| compound | space group | system | theory | result | experimental value |
|---|---|---|---|---|---|
| tetragonal O$_{4}$VY | I4$_{1}$/amd | temperature: 300 | DFT (r2SCAN) | c-axis κ$_{lat}$ at room temperature from first-principles Boltzmann transport (r²SCAN) 11.55 W/mK; r2SCAN-calculated κ$_{ph}$/CLTE at room temperature 2.62 MW/m | thermal conductivity 9.5 W/(m K) (single crystal, along c, undoped, approximate literature average) |
| Nb5Sb2Te2 | C2/m | - | r2SCAN+rVV10 | shear modulus of elasticity 57 GPa; tensile modulus 145 GPa | - |